Within r²SCAN+rVV10, Li2CeAcSe4 (P2/m) is found to have a magnetic moment of 1.00 μB/formula unit.
CrF₆Mo (Fm3̄m) was studied in DFT-r2SCAN, where its magnetic moment equals 0.00 μB/formula unit.
Br₁₆Ca₅MgPb₂ (Cm) was studied in HSEsol, where its net moment per formula unit equals 0.00 μB.
Within DFT-r2SCAN, L21 Ag₂InNd (remark: 4f moments left out) is found to have a magnetic moment per formula unit of 0.00 μB.
Within DFT-r2SCAN, GaO₈Se₂Tl (P321) is found to have a magnetic moment of 0.00 μB per formula unit.
Mg₆O₂OsS₆ (I4/mmm) was studied in HSE03 (remark: another spin order may be lower), where its magnetic moment equals 2.00 μB/formula unit.
MoO₆Sc₂ (Pbca) was studied in DFT-r2SCAN, where its total spin moment per formula unit equals 0.00 μB.
Within DFT-r2SCAN, YFe3Ge2 (P63/mmc) is found to have a net moment of 0.00 μB/formula unit.
Within r²SCAN+rVV10, Br₇NaPSc (P1̄) is found to have a net magnetic moment of 0.00 μB per formula unit.
Within DFT-r2SCAN, BaCuLaTe₃ (Pnma) is found to have a total spin moment of 0.00 μB/formula unit.
Within r²SCAN+U, Sr2ZnTeO6 (I4/m) is found to have a net magnetic moment of 0.00 μB/formula unit.
Rh₂Sb (Pnma) was studied in DFT-r2SCAN, where its magnetic moment per formula unit equals 0.00 μB.
Within r²SCAN+rVV10, TiVO4 (Cmc21) (remark: the magnetic order is undecided) is found to have a total spin moment per formula unit of 1.00 μB.
Al₃Ni₂Sc₃Zn (P6̄) was studied in DFT-r2SCAN, where its total magnetic moment equals 0.00 μB per formula unit.
Within DFT-r2SCAN, LaLi₃Sb₂ (P3̄m1) is found to have a total spin moment of 0.00 μB/formula unit.
Within DFT-r2SCAN, Li₉N₆Zr₂ (C2) is found to have a magnetic moment of 1.00 μB per formula unit.
Within DFT-r2SCAN, InPt₂Zr (P6₃/mmc) is found to have a net magnetic moment of 0.00 μB per formula unit.
Within LDA (VWN), Rh₂SnV (I4/mmm) (remark: other calculations of this phase find no net moment) is found to have a magnetic moment per formula unit of 1.13 μB.
Dion–Jacobson layered perovskite CsNb₃O₁₀Sr₂ was studied in DFT-HSE06, where its total spin moment per formula unit equals 0.00 μB.
AuTi₂Zn₃ (Fmmm) was studied in DFT-r2SCAN, where its total magnetic moment equals 0.00 μB/formula unit.
Within DFT-r2SCAN, BaZnO2 (P3121) is found to have a total magnetic moment of 0.00 μB/formula unit.
BaP₃W₃ (P6₃/m) was studied in DFT-r2SCAN, where its magnetic moment per formula unit equals 0.00 μB.
Within r²SCAN+rVV10, BaBiBrO₂ (P4/nmm) is found to have a total spin moment of 0.00 μB per formula unit.
SrPdSc2O6 (P21/c) was studied in DFT-r2SCAN, where its magnetic moment per formula unit equals 0.00 μB.
Al₄Nb₂Nd (I4/mmm) was studied in PBEsol+U, where its total spin moment equals 0.13 μB/formula unit.
AcRh₃Sn₂ (P6/mmm) was studied in DFT-r2SCAN, where its magnetic moment per formula unit equals 0.00 μB.
AlCa₂O₆Os (P2₁/c) was studied in DFT-r2SCAN, where its net magnetic moment equals 0.00 μB per formula unit.
Within r²SCAN+rVV10, calcium selenate (I4₁/a) is found to have a net magnetic moment per formula unit of 0.00 μB.
Within mBEEF, CoH₆Pt (R3̄) (remark: another spin order may be lower) is found to have a magnetic moment of 1.00 μB/formula unit.
NiCrO3 (P-1) was studied in r²SCAN+U, where its total spin moment equals 0.00 μB/formula unit.
Within r²SCAN+U, yttrium nickelate (C2/m) is found to have a magnetic moment per formula unit of 1.0 μB.
Within DFT-HSE06, CuHgBe2InTe5 (P21) is found to have a total magnetic moment of 0.00 μB per formula unit.